Compound & Space group & System & Functional & Result \\
\hline
VRu2Ga & Fm-3m & Fe substituting for Ru, 1 in 16 & TM & density of states within about 0.4 eV of the Fermi level 0.264 states/eV per atom \\
Ca3Rh4Ga2 & #12 & - & r2SCAN & unscreened plasma energy of free electrons 3.26 eV; least unscreened plasma energy over polarisations 2.23 eV; lowest plasmon 10.82 eV; plasmonic quality −ε1/ε2 at 633 nm 0.12; sunlight absorbed by an opaque piece 45 %; daylight through a 10 nm film 30 % \\